{"compound": "CdBi2GeO6", "space_group": "No. 60", "method": "r²SCAN", "⟨q_Bader⟩(Bi) [e]": 1.94, "⟨q_Bader⟩(Cd) [e]": 1.34, "⟨q_Bader⟩(Ge) [e]": 2.44, "⟨q_Bader⟩(O) [e]": -1.28}
{"compound": "Fe2NiB", "space_group": "Pnma", "method": "r²SCAN", "magnetic moment [μ_B/atom]": 1.30}
{"compound": "RhCa2Na3O6", "space_group": "No. 12", "method": "r²SCAN shifted to the HSE06 gap", "theoretical energy difference ΔE (absorption onset minus band gap) [eV]": 0.04, "optical absorption edge at 10 μm⁻¹ (direct transitions only) [eV]": 1.81, "photovoltaic efficiency limit of a 0.5 μm film from direct optical transitions [%]": 21.1}
{"compound": "CrCaF6", "space_group": "No. 148", "method": "r²SCAN+U", "band gap pressure coefficient [meV/GPa]": -54.0, "theoretical volumetric deformation potential of the energy gap [eV]": 0.53, "theoretical derivative of the smallest direct gap with respect to ln V [eV]": 0.40, "logarithmic derivative of the magnetic moment with respect to volume": -0.01, "bulk modulus −V(∂P/∂V) [GPa]": 9.8}